Crystal & Symmetry & Functional & Formation energy [eV per atom] & experimental value \\
\hline
Ta$_2$Ru$_3$RhB$_4$ & P1 & DFT (PBE) & -0.52 & - \\
PbCO3 & P21/m & r2SCAN+rVV10 & -1.50 & PbCO3 (orthorhombic, Pnma): formation enthalpy = -699.6 kJ/mol (298 K) \\